DFT results

According to r²SCAN, MgY4 (R-3m, rhombohedral) has a reflectance at a wavelength of 450 nm of 52 %, a reflectance at a wavelength of 550 nm of 57 %, a reflectance at a wavelength of 633 nm of 58 % and a reflectance at a wavelength of 650 nm of 58 %. According to r2SCAN+D3(BJ), Au2P2Se3S (Cm, monoclinic) has a mean nearest-neighbour distance of S of 2.165 Å and a mean nearest-neighbour distance of Se of 2.220 Å. According to r2SCAN + spin-orbit coupling, C7H8ClNO (P2_1/c, monoclinic) has a SOC-induced valence-band spin splitting of 0.00 meV, a linear spin-splitting coefficient for holes of 0.00 eV Å, a CB spin splitting of 0.00 meV and a spin-splitting coefficient α_CB of 0.00 eV Å. According to r²SCAN, ZrLa2S5 (Pnma, orthorhombic) (300 K) has a cutoff frequency for 50% of the phonon heat transport of 45 cm-1 and a cutoff frequency for 90% of the phonon heat transport of 126 cm-1.